A Rb self-interstitial (Rb_{i}) in Tl2Rb3I5 (C2/m) was studied in r2SCAN+rVV10 with HSE06 band edges (remark: further charges may be stable), where its unpaired-spin count for q = +1 equals 0.00 and its unpaired-spin count for q = 0 equals 1.

Within r2SCAN with HSE06 band edges, Li substituting for Sr (Li_{Sr}) in Sr-hardystonite (ZnSr2Si2O7) (remark: further charges may be stable) is found to have an unpaired-spin count for q = 0 of 1 and an unpaired-spin count for q = -1 of 0.00.

Within r2SCAN with HSE06 band edges, a Mg self-interstitial (Mg_{i}) in MgLi2Br4 (Cmmm) (remark: further charges may be stable) is found to have an unpaired-spin count for q = +2 of 0.00, an unpaired-spin count for q = +1 of 1 and an unpaired-spin count for q = 0 of 0.00.

Within r2SCAN with HSE06 band edges, Cl on O's site in AlTaO4 (Pbcn) (site 8d at 0.23 0.19 0.08) (remark: further charges may be stable) is found to have an unpaired-spin count for q = +1 of 0.00 and an unpaired-spin count for q = 0 of 1.

Li on Be's site in Zn3BeSe4 (P-43m) was studied in r2SCAN with HSE06 band edges (remark: further charges may be stable), where its unpaired-spin count for q = 0 equals 1 and its unpaired-spin count for q = -1 equals 0.00.

A Ti-site vacancy (V_{Ti}) in SnTiBa2O6 (Fm-3m) was studied in r2SCAN with HSE06 band edges, where its unpaired-spin count for q = +2 equals 0.00, its unpaired-spin count for q = +1 equals 1, its unpaired-spin count for q = 0 equals 0.00 and its unpaired-spin count for q = -4 equals 0.00.

A Na self-interstitial (Na_{i}) in Na2Te2O5 (C2/c) was studied in r2SCAN with HSE06 band edges (remark: further charges may be stable), where its unpaired-spin count for q = +1 equals 0.00 and its unpaired-spin count for q = 0 equals 1.

A Sb-site vacancy (V_{Sb}) in Cu3Y3Sb4 (I-43d) was studied in r2SCAN with HSE06 band edges, where its unpaired-spin count for q = +1 equals 0.00, its unpaired-spin count for q = 0 equals 1 and its unpaired-spin count for q = -1 equals 0.00.

Within r2SCAN with HSE06 band edges, a S self-interstitial (S_{i}) in hexagonal Ga2S3 is found to have an unpaired-spin count for q = +2 of 0.00, an unpaired-spin count for q = +1 of 1, an unpaired-spin count for q = 0 of 0.00 and an unpaired-spin count for q = -2 of 0.00.

Within r2SCAN with HSE06 band edges, C substituting for O (C_{O}) in Ba3As2P4O16 (C2/c) (Wyckoff position 8f (0.16, 0.43, 0.34)) is found to have an unpaired-spin count for q = +2 of 0.00, an unpaired-spin count for q = +1 of 1, an unpaired-spin count for q = 0 of 0.00, an unpaired-spin count for q = -1 of 1 and an unpaired-spin count for q = -2 of 0.00.

Within r2SCAN with HSE06 band edges, Sr on Na's site in Na2CuH3 (Cmce) (site 8f at 0 0.05 0.15) (remark: further charges may be stable) is found to have an unpaired-spin count for q = +1 of 0.00 and an unpaired-spin count for q = 0 of 1.

Within r2SCAN with HSE06 band edges, F substituting for O (F_{O}) in Al4CO4 (Cmc21) (at (0, 0.44, 0.7), Wyckoff 4a) is found to have an unpaired-spin count for q = +1 of 0.00, an unpaired-spin count for q = 0 of 1 and an unpaired-spin count for q = -1 of 0.00.